Calculated properties

r2SCAN meta-GGA gives a LiSiB₆(001) slab in Cmce (top layer LiB₂, then B) an outer atoms move out from slab middle (Li) of 0.31 Å and an outer atoms move out from slab middle (B) of -0.13 Å. r2SCAN meta-GGA gives the (001) surface of Sr2P2O7 in Pnma (ending in SrO2 over P) an outer atoms move out from slab middle (Sr) of -0.41 Å. r2SCAN meta-GGA gives a Cs₂U₂O₇(201̄) slab in C2/m (top layer O, then O and U) an outer atoms move out from slab middle (O) of -0.12 Å. r2SCAN meta-GGA gives a BaLaSi₂(010) slab in Cmcm (top layer Ba, then 2 Si) an outer atoms move out from slab middle (Ba) of -0.20 Å. r2SCAN meta-GGA gives the (100) surface of Mn3Ta2S8 in Pbam (ending in S over Mn, S, S, Ta and S) an outer atoms move out from slab middle (S) of 0.02 Å. r2SCAN meta-GGA gives a ScZr₂(001) slab in Cmcm (top layer ScZr₂, then ScZr₂) an outer atoms move out from slab middle (Sc) of 0.01 Å and an outer atoms move out from slab middle (Zr) of -0.12 Å. r2SCAN meta-GGA predicts that a Cs₂Li₂GeO₄(101) slab in P1̄ (top layer Li, then 2 Cs) has an outer atoms move out from slab middle (Li) of -0.32 Å. r2SCAN meta-GGA predicts that a fluorite-type AuAl₂(100) slab (top layer a half layer of Au, then 2 Al) has an outer atoms move out from slab middle (Au) of -0.39 Å. r²SCAN+rVV10 gives an AgTe₂Se₄(010) slab in P1̄ (top layer a half layer of Ag, then Se) an outer atoms move out from slab middle (Ag) of -0.99 Å. r²SCAN+rVV10 predicts that an Al(OH)₂I·2H₂O(010) slab in C2/c (top layer 2 H, then 2 O) has an outer atoms move out from slab middle (H) of -0.26 Å. r2SCAN meta-GGA predicts that an YP₅(101̄) slab in P2₁/m (top layer 2 P, then YP₂) has an outer atoms move out from slab middle (P) of -0.45 Å. r2SCAN meta-GGA predicts that a La₂Zr₂O₇(010) slab in C2/m (top layer La, then 2 O) has an outer atoms move out from slab middle (La) of -0.17 Å. r2SCAN meta-GGA predicts that the (001) surface of K2MoO4 in C2/m (ending in O over O and K) has an outer atoms move out from slab middle (O) of -0.07 Å. r2SCAN meta-GGA predicts that a BaCu₆As₂(001) slab in P4/mmm (top layer a half layer of Ba, then As) has an outer atoms move out from slab middle (Ba) of -0.52 Å. r2SCAN meta-GGA gives an YSi(100) slab in P2₁/m (top layer a half layer of Si, then Y, YSi, Y, Si, Si, Y, a half layer of Si and Y₂Si) an outer atoms move out from slab middle (Si) of -0.12 Å. r²SCAN+U predicts that a trirutile Cr₂WO₆(001) slab (top layer CrO₂, then WO₂) has an outer atoms move out from slab middle (O) of -0.04 Å and an outer atoms move out from slab middle (Cr) of -0.20 Å.